With TASK, we obtain for CrPt2Cd (P4/mmm) (+2.4% uniaxial strain along [110]) a DOS within ~0.4 eV of E_F of 0.675 states/eV per atom and a largest atomic spin magnetic moment of 3.590 μB.
Calculations on Tl3PbU3Se8 (R-3m) with r2SCAN+rVV10 yield a DOS at the Fermi level (SOC included) of 0.31 per eV per atom.
Calculations on Y3Cu4As4 (Immm) with r2SCAN+rVV10 yield a V/N of 18.1 Å³ per atom.
Calculations on GaS2 (P-1) with r2SCAN+rVV10 yield a ratio of bulk modulus to shear modulus of 1.63, a P-wave velocity V_P of 3.74 km s⁻¹, a transverse speed of sound of 2.17 km s⁻¹, an average acoustic velocity of 2.41 km s⁻¹, a characteristic Debye temperature Θ of 255 K and a κ_ph,min of 0.57 W/(m K).
With r2SCAN, we obtain for Cu3VSeS3 (R3m) (remark: signs depend on the cell's orientation) a piezoelectric matrix element e15 (stress-charge form) of -0.06 C/m2, a piezoelectric matrix element e22 (stress-charge form) of -0.10 C/m2, a piezoelectric matrix element e31 (stress-charge form) of -0.06 C/m2 and a piezoelectric matrix element e33 (stress-charge form) of 0.09 C/m2.
With r2SCAN, we obtain for B-type yttrium oxide a volumetric mass density of 5.45 g/cm3, a signed distance to the hull of all other phases (positive above) of 34 meV/atom and an atomization energy per atom of 7.19 eV per atom. Measurements on Y2O3 (C2/m) find a density of 5.43 g/cm³ (monoclinic). Measurements on Y2O3 (Ia-3) find a cohesive energy of 7.257 eV per atom (heats of formation).
With PBE0, we obtain for a pair made of a vacancy on the oxygen sublattice and chlorine replacing oxygen in monoclinic zirconia (P2_1/c) a binding energy of the complex for Cl(O) (q = +1) + V(O) (q = +2) -> (Cl(O)-V(O)) (q = +3) (energy released on pairing) of 0.48 eV, a binding energy of the complex for Cl(O) (q = +1) + V(O) (q = +1) -> (Cl(O)-V(O)) (q = +2) (energy released on pairing) of 0.28 eV, a binding energy of the complex for Cl(O) (q = +1) + V(O) (q = 0) -> (Cl(O)-V(O)) (q = +1) (energy released on pairing) of 0.19 eV, a binding energy of the complex for Cl(O) (q = 0) + V(O) (q = 0) -> (Cl(O)-V(O)) (q = 0) (energy released on pairing) of 0.36 eV, a binding energy of the complex for Cl(O) (q = 0) + V(O) (q = -1) -> (Cl(O)-V(O)) (q = -1) (energy released on pairing) of 0.33 eV and a binding energy of the complex for Cl(O) (q = -1) + V(O) (q = -1) -> (Cl(O)-V(O)) (q = -2) (energy released on pairing) of 0.30 eV.
With r2SCAN, we obtain for Pt4GaAl (Cmcm) a reflectance at 450 nm of 56 %, a reflectance at 550 nm of 57 %, a reflectance at 633 nm of 56 % and a reflectance at 650 nm of 56 %.
With r2SCAN, we obtain for TiAgIn2 (P4/mmm) a mean atoms-in-molecules (AIM) basin volume for Ti of 13.9 Å^3, a mean atoms-in-molecules (AIM) basin volume for Ag of 19.5 Å^3 and a mean atoms-in-molecules (AIM) basin volume for In of 22.0 Å^3.
With HSE06, we obtain for the (0001) face of beta-zirconium nitride bromide (Br termination above Zr, from the bulk band edges) a surface electron affinity (EA) of 4.39 eV.
With SOGGA, we obtain for MnCr2Co5 (Cmmm) a DOS within ~0.2 eV of E_F of 1.137 states/eV per atom.
Calculations on SrAu2SnSe4 (I222) with r2SCAN+rVV10 yield a V/N of 27.7 Å³ per atom.
Calculations on gallium replacing zinc (site 2 of 5) in Ba2CuZn7 (P-4m2) (14.3% Ga) with r2SCAN (remark: doubtful: the k-mesh, or the interpolation on it, may be too coarse) yield a unit cell dimension a of 4.444 Å, a c lattice constant of 10.94 Å, a ⟨d_NN⟩ (dopant site, 4-fold coordination) of 2.620 Å and a relative change in mean atomic volume of -0.684 %.
With r2SCAN, we obtain for Ba5H(BO3)3 (C222_1) an a-axis hole effective mass of 3.6 m₀, a m_h* (∥ c) of 8.8 m₀ and an effective hole mass parallel to b of 10 m₀.
With HSE06, we obtain for the (111) face of pyrite platinum diphosphide (3 P termination above P, from the bulk band edges) a surface electron affinity (EA) of 4.17 eV.
With HSE06, we obtain for PtGe2Te2Se2 (C2/m) a calculated minimum direct band gap of 0.51 eV, a calculated E_g (with SOC) of 0.40 eV and a calculated min. direct gap (incl. SOC) of 0.49 eV.
With r2SCAN with HSE06 band edges, we obtain for arsenic replacing germanium in beta-germanium nitride (in equilibrium with the phases into which the crystal would decompose) a defect formation energy ΔH_D,q (q = +1, E_F = E_V) of 0.00 eV and a defect formation energy ΔH_D,q (q = -1, E_F = E_V) of 6.37 eV.
Calculations on Sc2InSe (R3m) with r2SCAN yield a plasma frequency of 3.11 eV, a Fermi velocity v_F (rms) of 3.88 ×10⁵ m/s, a ρ_0λ product of 20.8 ×10⁻¹⁶ Ω m², a smallest intraband plasma frequency of 2.52 eV, a largest intraband plasma frequency of 3.37 eV and a ρλ product along the best axis of 17.7 ×10⁻¹⁶ Ω m².
With r2SCAN, we obtain for La3Fe2Al3 (C2/m) a ρλ figure of merit along the worst transport axis of 35.0 ×10⁻¹⁶ Ω m² and a spin polarization of the current of -14 %.
Calculations on Ba2LaSnSe5 (Cmc2_1) with r2SCAN+rVV10 yield an average Bader charge of Ba of 1.47 e, an average Bader charge of La of 1.83 e, an average Bader charge of Sn of 1.01 e and an average Bader charge of Se of -1.16 e.
Calculations on Rb3La3ZrSe8 (R-3m) with r2SCAN+rVV10 shifted to the HSE06 gap yield a static refractive index n(0) of 2.30, an optical permittivity ε_opt of 5.30, a refractive index at 589 nm of 2.52, a zero-frequency electronic birefringence Δn(0) of 0.184, a birefringence at a wavelength of 589 nm of 0.277 and a photon energy hν at the 1 per micron onset of direct absorption of 2.73 eV.
Calculations on the Ta2Se(001)/Lu2O3(100) interface with r2SCAN+rVV10 (remark: this method failed a lab check: work of separation) yield an interfacial work of separation of 0.84 J/m^2.
With r2SCAN+rVV10, we obtain for FrAuSiS3 (C2/m) a ΔE_f of -0.91 eV per atom.
Calculations on a NbN/CdZnTe2(110) Schottky junction with r2SCAN with HSE06 band edges (remark: this method failed a lab check: a barrier's change between two contacts on one III–V crystal; this method failed a lab check: a barrier's change between two nitrides or other such compounds on Si or Ge) yield a Φ_Bn of 0.66 eV and a Φ_Bp of 0.82 eV.
With r2SCAN+rVV10, we obtain for BiInS2 (R-3m) a real part of the dielectric function at 633 nm of 19 and an Im(ε) at 633 nm of 28.
With r2SCAN, we obtain for VIrGa (P-62m) a magnitude of the Ga quadrupole coupling constant of 35.4 MHz and a position of the highest-frequency peak in the gallium NQR spectrum of 17.7 MHz.
Calculations on WNi2Ru (P4/mmm) with r2SCAN yield a V_zz at the W nucleus of 1.19 ×10²¹ V/m², an EFG asymmetry (W) of 0.00, a V_zz at the Ni nucleus of -2.41 ×10²¹ V/m², an EFG asymmetry (Ni) of 0.97, a magnitude of the Ni quadrupole coupling constant of 9.45 MHz and a position of the highest-frequency peak in the nickel NQR spectrum of 5.42 MHz.
With r2SCAN, we obtain for Sr2YGeS5 (Cmc2_1) (remark: metallic, and in good metals electrons carry most of the heat) a ratio of bulk modulus to shear modulus of 1.81, a P-wave velocity V_P of 4.64 km s⁻¹, a transverse speed of sound of 2.62 km s⁻¹, an average acoustic velocity of 2.91 km s⁻¹, a characteristic Debye temperature Θ of 299 K and a κ_ph,min of 0.65 W/(m K).
Calculations on chromium replacing magnesium in Mg3HgS4 (P-43m) with r2SCAN with HSE06 band edges (remark: further charges may be stable) yield a photoluminescence linewidth at room temperature for recombination of a valence-band hole with the defect in charge state 0 of 0.41 eV.
With r2SCAN, we obtain for Cr2Ni9Rh (P4/mmm) a n(Cr 3d) per atom summed over filled states of 5.2, an occupied Cr 3d band centre relative to E_F of -1.90 eV, a n(Ni 3d) per atom summed over filled states of 8.8, an occupied Ni 3d band centre relative to E_F of -2.27 eV, a n(Rh 4d) per atom summed over filled states of 8.4 and an occupied Rh 4d band centre relative to E_F of -3.33 eV.
Calculations on MgAu7 (I4/mmm) with r2SCAN yield a N(E_F) of 0.26 per eV per atom.
Calculations on TlEr2W2O8(AsO4) (C2/c) with PBE0 (remark: 4f levels left out) yield a calculated minimum direct band gap of 6.39 eV.